Simulation summary

formula  space group  method  result
trigonal BAl2P2As  P3m1  DFT-r2SCAN  unit cell volume 219.6 Å³; number of atoms in the cell 12
orthorhombic SrMgH4  Cmc2_1  optB86b-vdW  unit cell volume 295.0 Å³; number of formula units Z 4
orthorhombic TiCu2  Cmcm  DFT-PBEsol  unit cell volume (Z = 4) 154.1 Å³; volume per atom 12.84 Å³
trigonal GaAl2P3  P3m1  PET-OMat-S+D3(BJ) (machine-learned potential)  unit cell volume (6 atoms) 121.4 Å³
cubic SrGaO3  Pm-3m  DFT-r2SCAN  unit cell volume 59.50 Å³; number of formula units Z 1
tetragonal Ti3Mo4  I4/mmm  DFT-PBEsol  unit cell volume (14 atoms) 217.7 Å³
tetragonal SrMgBr4  P4/mmm  DFT-PBEsol  unit cell volume 176.9 Å³; number of formula units Z 1; volume per atom 29.48 Å³
hexagonal IrAl3  P6_3/mmc  DFT-PBEsol  unit cell volume 122.0 Å³; number of formula units Z 2